| Compound | Space group | Method | Result |
|---|---|---|---|
| hexagonal ZnSe (zinc selenide) | P63/mmc | r2SCAN | conventional cell volume (Z = 2) 75.91 Å³; volume per atom 18.98 Å³ |
| trigonal Cl6NpTlV | P-31c | r²SCAN+U | volume of the conventional unit cell 566.8 Å³; number of formula units Z 2 |
| rhombohedral F6LiPt | R-3 | LDA | unit cell volume (hexagonal axes, 24 atoms) 261.0 Å³ |
| hexagonal Au2Sb | P63/mmc | r²SCAN+SOC | cell volume (6 atoms) 130.1 Å³; volume per atom 21.68 Å³ |